First-principles data

Q: What does r²SCAN give for LaBN2 (R-3m)?
A: The volume of the conventional unit cell (hexagonal axes, Z = 3) is 201.1 Å³.

Task: estimate the HSE result for KMgAlAs2 (P21/c).
Answer: volume of the conventional unit cell 509.4 Å³ and number of formula units Z 4

Q: What does r²SCAN+D3(BJ) give for orthorhombic zirconium dichloride (ZrCl2) (No. 42)?
A: The volume of the conventional unit cell is 257.6 Å³ and the number of formula units Z is 4.

Task: estimate the SevenNet-l3i5 (machine-learned potential) result for HfZr4C4P (I4/mmm).
Answer: volume of the conventional unit cell (20 atoms) 283.1 Å³

Task: estimate the GGA-PBEsol result for monoclinic In5GeSe2S2 (No. 12).
Answer: volume of the conventional unit cell 456.2 Å³ and number of atoms in the cell 20

Task: estimate the WC result for CsTaCl6 (R-3).
Answer: volume of the conventional unit cell (hexagonal axes) 699.7 Å³ and number of formula units Z 3

Q: What does r²SCAN give for Ir6InSn2B3 (Pmma)?
A: The volume of the conventional unit cell is 340.1 Å³ and the number of formula units Z is 2.

Q: What does PET-MAD-S 1.6+D3(BJ) (machine-learned potential) give for tetragonal Ca2SF2 (No. 139)?
A: The volume of the conventional unit cell is 163.7 Å³ and the number of formula units Z is 2.

Q: What does r²SCAN+U give for ZnNi2O4 (P1)?
A: The volume of the conventional unit cell is 414.1 Å³ and the number of formula units Z is 6.

Task: estimate the LDA result for scheelite-type potassium pertechnetate.
Answer: volume of the conventional unit cell 367.4 Å³ and number of formula units Z 4

Task: estimate the GGA-PBEsol result for tetragonal YTa2Ga4 (No. 139).
Answer: volume of the conventional unit cell (Z = 2) 244.4 Å³

Q: What does PET-OMat-S (machine-learned potential) give for monoclinic MgCd2Te3 (No. 9)?
A: The volume of the conventional unit cell is 856.9 Å³ and the number of formula units Z is 4.

Task: estimate the HSE06+D3 result for orthorhombic LaBiS3 (No. 62).
Answer: volume of the conventional unit cell (Z = 4) 470.8 Å³

Task: estimate the MACE-MPA-0 (machine-learned potential) result for rhombohedral Na3CuO2 (No. 167).
Answer: volume of the conventional unit cell (hexagonal axes, 36 atoms) 546.9 Å³

Q: What does LDA give for rock-salt silver bromide?
A: The volume of the conventional unit cell is 174.2 Å³, the number of atoms in the cell is 8 and the volume per atom is 21.77 Å³.

Task: estimate the optB88-vdW result for monoclinic GaAl3P3As (No. 6).
Answer: volume of the conventional unit cell 171.5 Å³ and number of atoms in the cell 8